{"compound": "Ti2Si", "space_group": "I4/mcm", "method": "r2SCAN+DMFT at 600 K with a fixed double counting", "magnetic ions' share of the states at the poorer edge of the gap by DMFT, taken as 0 if there is no gap or a wide band sets it [%]": 0.00, "electronic heat capacity coefficient by DMFT [mJ/(mol K²)]": 3.39}
{"compound": "BiMn3(BO3)4", "space_group": "C2", "method": "r2SCAN+U", "isochoric heat capacity (50 K) [J/(mol K)]": 42, "isochoric heat capacity (100 K) [J/(mol K)]": 124, "isochoric heat capacity (200 K) [J/(mol K)]": 244, "isochoric heat capacity (298 K) [J/(mol K)]": 318, "isochoric heat capacity (600 K) [J/(mol K)]": 424, "isochoric heat capacity (1000 K) [J/(mol K)]": 468}
{"compound": "Sr4MgSi2N6", "space_group": "Fddd", "method": "DFT (r2SCAN)", "isochoric heat capacity (50 K) [J/(mol K)]": 48, "isochoric heat capacity (100 K) [J/(mol K)]": 114, "isochoric heat capacity (200 K) [J/(mol K)]": 196, "isochoric heat capacity (298 K) [J/(mol K)]": 243, "isochoric heat capacity (600 K) [J/(mol K)]": 298, "isochoric heat capacity (1000 K) [J/(mol K)]": 313}
{"compound": "ScHfNiRh", "space_group": "F-43m", "method": "DFT (r2SCAN)", "energy above hull [meV/atom]": 97, "cohesive energy [eV/atom]": 5.81, "states at Fermi level [per eV per atom]": 0.75, "unenhanced Sommerfeld coefficient [mJ/(mol K²)]": 7.04, "density [g/cm³]": 9.75, "formation energy with spin-orbit coupling [eV/atom]": -0.695}
{"compound": "Sc3Mg2Pd", "space_group": "Cmmm", "method": "DFT (r2SCAN)", "energy above hull [meV/atom]": 37, "cohesive energy [eV/atom]": 3.59, "states at Fermi level [per eV per atom]": 0.68, "unenhanced Sommerfeld coefficient [mJ/(mol K²)]": 9.66, "density [g/cm³]": 3.75}
{"compound": "Y2NiAu3Al4", "space_group": "P-4m2", "method": "DFT (r2SCAN)", "energy above hull [meV/atom]": 60, "cohesive energy [eV/atom]": 4.49, "states at Fermi level [per eV per atom]": 0.48, "unenhanced Sommerfeld coefficient [mJ/(mol K²)]": 11.3, "density [g/cm³]": 8.31, "formation energy with spin-orbit coupling [eV/atom]": -0.766}
{"compound": "inverse perovskite Ba3PbO", "method": "DFT (PBEsol)", "lowest optical phonon at the zone centre (negative if imaginary) [cm⁻¹]": 40.76, "mean linear thermal expansion coefficient at 300 K [10⁻⁶/K]": 15.76, "mean Grüneisen parameter at 300 K": 1.499, "heat capacity at constant pressure at 300 K [J/(mol K)]": 123.85, "entropy at 298.15 K [J/(mol K)]": 246.35}
{"compound": "NaAgIrCl6", "space_group": "P-31c", "method": "DFT (r2SCAN)", "energy above hull [meV/atom]": 34, "cohesive energy [eV/atom]": 3.04, "states at Fermi level [per eV per atom]": 0.49, "unenhanced Sommerfeld coefficient [mJ/(mol K²)]": 10.44, "density [g/cm³]": 4.30, "formation energy with spin-orbit coupling [eV/atom]": -0.965}
{"compound": "pentatungsten trisilicide (W5Si3)", "space_group": "I4/mcm", "method": "r2SCAN, harmonic", "ratio of the lowest phonon gap's upper edge to its lower (1 if there is no gap) by r2SCAN": 1.04, "zero-point energy by r2SCAN [meV per atom]": 41.1, "vibrational entropy at 298 K by r2SCAN [J/(mol K)]": 231.2, "measured": "standard entropy = 230 J/(mol K) (single crystal)"}
{"compound": "Fe2Co3", "space_group": "P3m1", "system": "-2% uniaxial strain along [0001]", "method": "PBEsol+DMFT", "electronic heat capacity coefficient γ [mJ/(mol K²)]": 57.45}
{"compound": "SrIr6SiSb3", "space_group": "P-6m2", "method": "DFT (r2SCAN)", "energy above hull [meV/atom]": 102, "cohesive energy [eV/atom]": 5.55, "states at Fermi level [per eV per atom]": 0.34, "unenhanced Sommerfeld coefficient [mJ/(mol K²)]": 8.8, "density [g/cm³]": 14, "formation energy with spin-orbit coupling [eV/atom]": -0.353}
{"compound": "Nb4ZrC4", "space_group": "I4/m", "system": "on the lattice of Hf4ZrC4", "method": "PBEsol+DMFT", "electronic heat capacity coefficient γ [mJ/(mol K²)]": 10.638}
{"compound": "Ni3Co3Te2O16", "space_group": "Cm", "method": "r2SCAN+U", "energy above hull [meV/atom]": 133, "states at Fermi level [per eV per atom]": 0.22, "unenhanced Sommerfeld coefficient [mJ/(mol K²)]": 12.5, "density [g/cm³]": 5.82, "formation energy with spin-orbit coupling [eV/atom]": -0.965}
{"compound": "GdNiIn", "space_group": "P-62m", "method": "DFT (r2SCAN)", "energy above hull [meV/atom]": 0.0, "cohesive energy [eV/atom]": 4.20, "states at Fermi level [per eV per atom]": 0.61, "unenhanced Sommerfeld coefficient [mJ/(mol K²)]": 4.29, "density [g/cm³]": 8.98}
{"compound": "Nb6GaCo", "space_group": "Pm-3", "method": "PBEsol+DMFT", "electronic heat capacity coefficient γ [mJ/(mol K²)]": 39.440}
{"compound": "Ir5Ni", "space_group": "Cmmm", "method": "PBEsol+DMFT", "electronic heat capacity coefficient γ [mJ/(mol K²)]": 21.012}
{"compound": "Ti3Sn", "space_group": "Pm-3m", "method": "PBEsol+DMFT", "electronic heat capacity coefficient γ [mJ/(mol K²)]": 17.060}
{"compound": "VMo3S7Se", "space_group": "P3m1", "system": "on the lattice of TaMo3S7Se", "method": "PBEsol+DMFT", "electronic heat capacity coefficient γ [mJ/(mol K²)]": 13.12}
{"compound": "Ni2Sb3Te", "space_group": "Pm", "method": "DFT (r2SCAN)", "energy above hull [meV/atom]": 13, "cohesive energy [eV/atom]": 3.40, "states at Fermi level [per eV per atom]": 0.42, "unenhanced Sommerfeld coefficient [mJ/(mol K²)]": 6.00, "density [g/cm³]": 7.83, "formation energy with spin-orbit coupling [eV/atom]": -0.197}
{"compound": "MoPt14Cu", "space_group": "P4/mmm", "method": "DFT (r2SCAN)", "energy above hull [meV/atom]": 21, "cohesive energy [eV/atom]": 5.69, "states at Fermi level [per eV per atom]": 1.16, "unenhanced Sommerfeld coefficient [mJ/(mol K²)]": 43.7, "density [g/cm³]": 19.92, "formation energy with spin-orbit coupling [eV/atom]": -0.118}
{"compound": "niobium gallium carbide MAX phase (Nb2GaC)", "method": "PBEsol+DMFT", "electronic heat capacity coefficient γ [mJ/(mol K²)]": 4.556}
{"compound": "SrMgPtGe2", "space_group": "I-4m2", "method": "DFT (r2SCAN)", "energy above hull [meV/atom]": 42, "cohesive energy [eV/atom]": 4.09, "states at Fermi level [per eV per atom]": 0.29, "unenhanced Sommerfeld coefficient [mJ/(mol K²)]": 3.40, "density [g/cm³]": 7.33, "formation energy with spin-orbit coupling [eV/atom]": -0.690}
{"compound": "HfPdGe", "space_group": "P-6m2", "method": "PBEsol+DMFT", "electronic heat capacity coefficient γ [mJ/(mol K²)]": 2.754}
{"compound": "CsAg2IrCl8", "space_group": "P-1", "method": "r2SCAN+rVV10", "energy above hull [meV/atom]": 45, "cohesive energy [eV/atom]": 3.05, "states at Fermi level [per eV per atom]": 0.41, "unenhanced Sommerfeld coefficient [mJ/(mol K²)]": 11.5, "density [g/cm³]": 4.31, "formation energy with spin-orbit coupling [eV/atom]": -0.958}
{"compound": "Na2RaSn", "space_group": "Pmmn", "method": "DFT (r2SCAN)", "energy above hull [meV/atom]": 0.0, "cohesive energy [eV/atom]": 2.10, "states at Fermi level [per eV per atom]": 0.03, "unenhanced Sommerfeld coefficient [mJ/(mol K²)]": 0.24, "density [g/cm³]": 4.30, "formation energy with spin-orbit coupling [eV/atom]": -0.387}
{"compound": "La2TiRh4As3", "space_group": "P-4m2", "method": "DFT (r2SCAN)", "energy above hull [meV/atom]": 100, "cohesive energy [eV/atom]": 5.36, "states at Fermi level [per eV per atom]": 0.62, "unenhanced Sommerfeld coefficient [mJ/(mol K²)]": 14.5, "density [g/cm³]": 8.63}
{"compound": "La6AsTe5", "space_group": "C2/m", "method": "r2SCAN+rVV10", "energy above hull [meV/atom]": 0.0, "cohesive energy [eV/atom]": 5.28, "states at Fermi level [per eV per atom]": 0.55, "unenhanced Sommerfeld coefficient [mJ/(mol K²)]": 15.7, "density [g/cm³]": 6.48, "formation energy with spin-orbit coupling [eV/atom]": -1.861}
{"compound": "aluminum barium silicon strontium oxynitride glass (Al0.54Ba0.25Si0.16Sr0.05O1.187N0.162)", "method": "r2SCAN+rVV10", "remark": "a learned potential made the glass", "vibrational entropy at 300 K [k_B per atom]": 2.21, "zero-point energy [meV/atom]": 81.6}
{"compound": "Ge–As–Te glass (22 at.% Ge, 38 at.% As and 40 at.% Te)", "method": "r2SCAN+rVV10", "remark": "a learned potential made the glass", "vibrational entropy at 300 K [k_B per atom]": 5.18, "zero-point energy [meV/atom]": 23.9}
{"compound": "Pt5SiAs", "space_group": "P4/mmm", "method": "DFT (r2SCAN)", "energy above hull [meV/atom]": 166, "cohesive energy [eV/atom]": 5.45, "states at Fermi level [per eV per atom]": 0.57, "unenhanced Sommerfeld coefficient [mJ/(mol K²)]": 9.38, "density [g/cm³]": 16.38, "formation energy with spin-orbit coupling [eV/atom]": -0.272}
{"compound": "Ti5V3C2N2", "space_group": "Cm", "system": "(010)-oriented surface, 6.8 Å film", "method": "PBEsol+DMFT", "electronic heat capacity coefficient γ [mJ/(mol K²)]": 44.69}
{"compound": "Ba8PtGa2", "space_group": "C2/m", "method": "DFT (r2SCAN)", "energy above hull [meV/atom]": 62, "cohesive energy [eV/atom]": 2.85, "states at Fermi level [per eV per atom]": 0.58, "unenhanced Sommerfeld coefficient [mJ/(mol K²)]": 15.0, "density [g/cm³]": 5.17, "formation energy with spin-orbit coupling [eV/atom]": -0.321}